Calculated properties

Q: What does r2SCAN+rVV10 shifted to the HSE06 gap give for RbTl2BSe3 (No. 11)?
A: The refractive index at long wavelengths is 2.63, the electronic permittivity is 6.92, the refractive index at 589 nm is 3.05, the birefringence at long wavelengths is 0.374, the birefringence at 589 nm is 0.770 and the onset of direct absorption at 1 per μm is 2.16 eV.

Task: estimate the r2SCAN+U result for BaRhPuO6 (No. 163).
Answer: energy above hull 127 meV/atom and density 6.73 g/cm³

Q: What does r2SCAN+rVV10 give for Cs3ReCl8 (No. 186)?
A: The mean Bader basin volume (Cs) is 37.9 Å³, the mean Bader basin volume (Re) is 12.6 Å³ and the mean Bader basin volume (Cl) is 31.6 Å³.

Task: estimate the r2SCAN+rVV10 with HSE06 band edges result for H_i in Ga2SbAs (No. 122) (in the growth that favours it most).
Answer: formation energy with Fermi level in mid gap 2.05 eV